Calculated properties

Crystal & Space group & System & Functional & Remark & Result \\
\hline
Hf5Hg3N3 & R3m & (0001) surface & r²SCAN & on the second side of (0001), next to Hg & activation barrier E$_{a}$ for dissociative adsorption of H$_{2}$(g) calculated with the r2SCAN functional 1.04 eV; r2SCAN dissociative adsorption energy of H$_{2}$ (adjacent fragments) 0.44 eV; energy of the H$_{2}$ dissociation transition state with the r2SCAN functional 1.04 eV \\
(001)-oriented AgAu$_{5}$ surface & #12 & - & r²SCAN & on the AgAu2 side of (001), next to Au & activation barrier E$_{a}$ for dissociative adsorption of H$_{2}$(g) calculated with the r2SCAN functional 0.87 eV; energy of the H$_{2}$ dissociation transition state with the r2SCAN functional 0.87 eV \\